First-principles data

Tl2HgSnSe4 [I-42m, No. 121] by DFT (r2SCAN) => volume of the conventional unit cell 463.7 Å³, number of formula units Z 2
Rb4AuBr3 [Cmmm, No. 65] by GAM => cell volume (16 atoms) 698.7 Å³
RuSn [P213, No. 198] by DFT (PBEsol) => volume of the unit cell 134.9 Å³, number of atoms in the cell 8, volume per atom 16.87 Å³
K2SnSeS [P21/m, No. 11] by r²SCAN+rVV10 => cell volume V 328.9 Å³, number of formula units Z 2, volume per atom 32.89 Å³
NiAlCrO4 [P41, No. 76] by r²SCAN+U => volume of the unit cell 276.4 Å³, number of formula units Z 4, volume per atom 9.870 Å³
Ga6P5As [P-4m2, No. 115] by DFT (LDA) => volume of the conventional unit cell (12 atoms) 240.2 Å³
HgZr(AsO4)2 [C2/m, No. 12] by DFT (r2SCAN) => cell volume V 380.2 Å³, number of atoms in the cell 24
SnGe2Se2Te [Cmc21, No. 36] by DFT (PBEsol) => volume of the unit cell (Z = 4) 633.5 Å³
Co2Cu [P-3m1, No. 164] by DFT (r2SCAN) => unit cell volume 65.94 Å³, number of atoms in the cell 6, volume per atom 10.99 Å³
K2SiC23N(PF6)F6 [P1, No. 1] by r²SCAN+rVV10 => volume of the conventional unit cell 468.4 Å³, number of atoms in the cell 40
PdCdSb [F-43m, No. 216] by DFT (r2SCAN) => unit cell volume (12 atoms) 262.9 Å³
D022 titanium trialuminide [I4/mmm, No. 139] by DFT (LDA) => cell volume V (8 atoms) 121.3 Å³
SrO2 (strontium dioxide) [Immm, No. 71] by DFT (r2SCAN) => unit-cell volume (Z = 8) 364.6 Å³, volume per atom 15.19 Å³
V4MoAl [P4/mmm] by DFT (LDA) => unit cell volume 79.87 Å³, number of formula units Z 1
La3Ni4InGa [Cm, No. 8] by DFT (PBEsol) => unit cell volume (18 atoms) 356.6 Å³
TaInS2 [P-6m2, No. 187] by revPBE => unit cell volume 88.23 Å³, number of formula units Z 1
Rb2BiCuBr6 [Fm-3m, No. 225] by r²SCAN+rVV10 => unit-cell volume 1289 Å³, number of formula units Z 4
KLiZn3O4 [Cm, No. 8] by MACE-MPA-0+D3(BJ) (machine-learned potential) => volume of the unit cell 225.8 Å³, number of formula units Z 2
BaMgNF [P4/nmm, No. 129] by DFT (r2SCAN) => unit cell volume (Z = 2) 135.3 Å³
TaMo5N6 [C2/m, No. 12] by MACE-MPA-0 (machine-learned potential) => volume of the conventional unit cell 243.8 Å³, number of formula units Z 2
NiMnF6 [R-3] by r²SCAN+U => volume of the unit cell (hexagonal axes, Z = 3) 275.3 Å³
Hf2Zr2O [C2/m] by DFT (PBEsol) => unit cell volume (Z = 2) 182.3 Å³
ScZrRuZn [F-43m, No. 216] by mBEEF => unit cell volume 281.5 Å³, number of atoms in the cell 16
SrPtH4 [Immm, No. 71] by r²SCAN+D3(BJ) => unit cell volume (12 atoms) 144.2 Å³, volume per atom 12.02 Å³
Cs3H2F [Fmmm, No. 69] by SevenNet-0 (machine-learned potential) => cell volume 773.2 Å³, number of formula units Z 4
Bi2O2S (bismuth oxysulphide) [I4/mmm, No. 139] by r²SCAN+D4 => cell volume V (Z = 2) 174.8 Å³
Ti7Sn3O20 [Cmmm, No. 65] by DFT (r2SCAN) => cell volume 654.6 Å³, number of formula units Z 2
HgZnSe2 [P3m1, No. 156] by PBE+D3(BJ) => unit cell volume 104.6 Å³, number of formula units Z 1
CsPbI3 (caesium lead triiodide) [Fddd, No. 70] by r²SCAN+rVV10 => unit cell volume (Z = 16) 4030 Å³
cubic cesium tribromogermanate by DFT (PBEsol) => cell volume (5 atoms) 163.1 Å³
Pd5As3 [Pm, No. 6] by r²SCAN+rVV10 => cell volume V (Z = 3) 378.7 Å³, volume per atom 15.78 Å³
Li2NiSb [F-43m, No. 216] by DFT (r2SCAN) => unit cell volume 227.5 Å³, number of formula units Z 4, volume per atom 14.22 Å³